[rVV10] C6Br6 [P21/c], -1.5% biaxial strain in the (100) plane: calculated band gap = 2.02 eV
[DFT-LDA] MgHfF6 [R-3], in the MgTiF6 lattice: calculated band gap = 7.52 eV
[HSE06 hybrid DFT] ordered AlAs0.8Sb0.2 [I-4m2], +0.5% uniaxial strain parallel to [001]: calculated band gap = 1.77 eV
[HSE06 hybrid DFT] Si2MoWO10 [P-1]: calculated band gap = 3.39 eV